## Pnma GeSe(100) on Fm-3m HgF2(111)
r2SCAN+rVV10 results
ideal work of separation: 0.53 J/m^2
d<sub>min</sub> (film–substrate): 2.03 Å
interface dipole potential: -1.59 eV

## ScN(100) with an As(0001) overlayer
r2SCAN+rVV10 results
remark: this method failed a lab check: work of separation
ideal work of separation: 0.59 J/m^2

## Cu<sub>2</sub>ZnSiS<sub>4</sub>(010) with a TiN(100) overlayer
r2SCAN+rVV10 results
remark: this method failed a lab check: work of separation
ideal work of separation: 0.656 J/m^2

## Ba<sub>3</sub>P<sub>14</sub>(010) with a Ca<sub>4</sub>As<sub>2</sub>O(001) overlayer
r2SCAN+rVV10 results
ideal work of separation: 0.42 J/m^2
d<sub>min</sub> (film–substrate): 2.31 Å
interface dipole potential: -1.25 eV

## ZnSnAs<sub>2</sub>(110) with a Ni<sub>2</sub>In<sub>3</sub>(10-10) overlayer
r2SCAN+rVV10 results
remark: this method failed a lab check: work of separation
ideal work of separation: 1.60 J/m^2

## CsPbCl<sub>3</sub>(100) with an orthorhombic SrZrO<sub>3</sub>(010) overlayer
r2SCAN+rVV10 results
ideal work of separation: 1.12 J/m^2
d<sub>min</sub> (film–substrate): 2.43 Å
interface dipole potential: -0.674 eV

## In(101) on top of MoSi-terminated Mo<sub>3</sub>Si(001) (A15 structure)
r2SCAN+rVV10 results
ideal work of separation: 1.89 J/m^2
W<sub>adh</sub> (upper limit 2 × metal surface energy): 1.03 J/m^2
contact angle (CA): 0 °
interfacial spacing d: 2.34 Å

## HgCdTe<sub>2</sub>(100) [zincblende (110)] with a Si<sub>3</sub>Ge(112) [diamond structure (110)] overlayer
r2SCAN+rVV10 results
ideal work of separation: 1.22 J/m^2
d<sub>min</sub> (film–substrate): 2.42 Å
interface dipole potential: 0.37 eV

## Ca<sub>4</sub>Al<sub>6</sub>O<sub>13</sub>(100) with a Pt(100) overlayer
r2SCAN+rVV10 results
remark: this method failed a lab check: work of separation
ideal work of separation: 0.896 J/m^2

## I4/mcm V5Si3(110) on Fm-3m Cu(111), fit 3
r2SCAN+rVV10 results
ideal work of separation: 3.50 J/m^2
d<sub>min</sub> (film–substrate): 2.28 Å
work function of V<sub>5</sub>Si<sub>3</sub> minus that of Cu: -0.653 eV

## P21/m PbTi3O7(101) on R-3m NaYS2(0001), fit 2
r2SCAN+rVV10 results
ideal work of separation: 0.752 J/m^2
d<sub>min</sub> (film–substrate): 2.10 Å
interface dipole potential: 2.19 eV

## Pnma SrRuO3(010) on P6/mmm YSi2(10-10)
r2SCAN+rVV10 results
ideal work of separation: 3.30 J/m^2
d<sub>min</sub> (film–substrate): 1.66 Å
work function of SrRuO<sub>3</sub> minus that of YSi<sub>2</sub>: 0.37 eV

## P-3m1 AgScSe2(10-10) on Fm-3m Li2O(111)
r2SCAN+rVV10 results
ideal work of separation: 0.27 J/m^2
d<sub>min</sub> (film–substrate): 2.72 Å
interface dipole potential: 0.72 eV

## SiC<sub>2</sub>N<sub>4</sub>(110) with a trigonal Si<sub>3</sub>N<sub>4</sub>(10-10) overlayer
r2SCAN+rVV10 results
ideal work of separation: 0.74 J/m^2
d<sub>min</sub> (film–substrate): 1.72 Å
interface dipole potential: 0.76 eV

## CuInO<sub>2</sub>(01-12) with a HfN(100) overlayer
r2SCAN+rVV10 results
remark: this method failed a lab check: work of separation
ideal work of separation: 2.14 J/m^2

## Pm-3m ScPd3(100) on F-43m SiC(110)
r2SCAN+rVV10 results
remark: this method failed a lab check: work of separation
ideal work of separation: 3.09 J/m^2